Computed values

Q: What does r2SCAN give for tetragonal Ta$_{2}$CuSnAs$_{4}$ (tantalum copper tin arsenide) (space group I-42m)?
A: The calculated density is 7.10 g cm⁻³, the signed distance to the hull of all other phases (positive above) is 538 meV/atom, the cohesive energy per atom is 4.18 eV per atom and the density of states at the Fermi level is 0.56 per eV per atom.

Task: estimate the r2SCAN result for monoclinic CsAg$_{3}$Te$_{2}$ (cesium silver telluride) (space group C2/m).
Answer: calculated density 6.47 g cm⁻³, signed distance to the hull of all other phases (positive above) -22 meV/atom and cohesive energy per atom 2.80 eV per atom

Q: What does r2SCAN give for ReNi2 (space group P63/mmc)?
A: The ΔH$_{f}$ is 0.03 eV per atom.

Task: estimate the PBEsol result for ScAlN2 (space group P4/mmm) (-1% uniaxial strain along [110]).
Answer: B$_{0}$ 232 GPa